Simulation summary

- PdHfS2 [P3m1]: r2SCAN volume of the unit cell (4 atoms) 76.96 Å³
- rhombohedral LiPo₂Y [R3̄m]: PET-MAD-S 1.6 (machine-learned potential) volume of the unit cell (hexagonal axes) 367.4 Å³, number of atoms in the cell 12, volume per atom 30.62 Å³
- hexagonal GaRuTh [P6̄2m]: r2SCAN volume of the unit cell (Z = 3) 181.3 Å³
- cubic CrGaMn₂ [Fm3̄m]: PBEsol volume of the unit cell (Z = 4) 181.6 Å³
- tetragonal La₂P₃Pd₂Pt₂ [I4̄m2]: HSE12s volume of the unit cell 336.0 Å³, number of atoms in the cell 18, volume per atom 18.66 Å³
- cubic Fe₉SSe₇ [F4̄3m]: SevenNet-l3i5 (machine-learned potential) volume of the unit cell (68 atoms) 1094 Å³
- triclinic Ba₂CsO₁₂ReW₂ [P1̄]: r2SCAN volume of the unit cell (Z = 4) 1295 Å³
- CaCdSn [F-43m]: r2SCAN volume of the unit cell (12 atoms) 352.9 Å³, volume per atom 29.41 Å³
- AgGa3As2Te2 [P-4m2]: HISS volume of the unit cell (Z = 1) 209.6 Å³
- rhombohedral Cd₆S₅Te [R3]: r2SCAN volume of the unit cell (hexagonal axes) 968.3 Å³, number of formula units Z 3
- rocksalt strontium monosulfide: LDA volume of the unit cell 205.6 Å³, number of atoms in the cell 8
- TiNiZn [P63/mmc]: PBE volume of the unit cell 162.7 Å³, number of atoms in the cell 12